{"compound": "Co3Ge", "space_group": "Pm-3m, No. 221", "method": "r2SCAN meta-GGA", "λ_dip (reflectance) [nm]": 550, "reflectance at the dip [%]": 51}
{"compound": "CaLa5Ag6", "space_group": "Cmmm, No. 65", "method": "r2SCAN meta-GGA", "λ_dip (reflectance) [nm]": 610, "reflectance at the dip [%]": 48}
{"compound": "Sr2MgRh3Zn4", "space_group": "P-4m2", "method": "r2SCAN meta-GGA", "λ_dip (reflectance) [nm]": 440, "reflectance at the dip [%]": 52}
{"compound": "RuAsO4", "space_group": "I41md, No. 109", "method": "r2SCAN meta-GGA", "λ_dip (reflectance) [nm]": 480, "reflectance at the dip [%]": 21}
{"compound": "CaRuSi", "space_group": "P4/nmm, No. 129", "method": "r2SCAN meta-GGA", "λ_dip (reflectance) [nm]": 630, "reflectance at the dip [%]": 39}
{"compound": "Tl3InSn3S8", "space_group": "R-3m, No. 166", "method": "r2SCAN+rVV10", "λ_dip (reflectance) [nm]": 510, "reflectance at the dip [%]": 26}
{"compound": "Sr3NiC4", "space_group": "C2/m, No. 12", "method": "r2SCAN meta-GGA", "λ_dip (reflectance) [nm]": 550, "reflectance at the dip [%]": 24}
{"compound": "TaFe4Al", "space_group": "F-43m", "method": "r2SCAN meta-GGA", "λ_dip (reflectance) [nm]": 600, "reflectance at the dip [%]": 54}
{"compound": "La2AgSn3", "space_group": "Fmmm, No. 69", "method": "r2SCAN meta-GGA", "λ_dip (reflectance) [nm]": 500, "reflectance at the dip [%]": 46}
{"compound": "CuSeF", "space_group": "Pmn21, No. 31", "method": "r2SCAN meta-GGA", "λ_dip (reflectance) [nm]": 540, "reflectance at the dip [%]": 45}
{"compound": "La4YAg5", "space_group": "P4/mmm, No. 123", "method": "r2SCAN meta-GGA", "λ_dip (reflectance) [nm]": 560, "reflectance at the dip [%]": 45}
{"compound": "YTi4Ir5", "space_group": "P4/mmm, No. 123", "method": "r2SCAN meta-GGA", "λ_dip (reflectance) [nm]": 560, "reflectance at the dip [%]": 48}
{"compound": "Hg2GePo4", "space_group": "I-4, No. 82", "method": "r2SCAN+rVV10", "λ_dip (reflectance) [nm]": 420, "reflectance at the dip [%]": 39}
{"compound": "Zr6Ru5Zn", "space_group": "Immm, No. 71", "method": "r2SCAN meta-GGA", "λ_dip (reflectance) [nm]": 480, "reflectance at the dip [%]": 48}
{"compound": "SrNiCuSi2", "space_group": "I-4m2, No. 119", "method": "r2SCAN meta-GGA", "λ_dip (reflectance) [nm]": 530, "reflectance at the dip [%]": 33}
{"compound": "Li2AgIn", "space_group": "F-43m, No. 216", "method": "r2SCAN meta-GGA", "λ_dip (reflectance) [nm]": 410, "reflectance at the dip [%]": 7}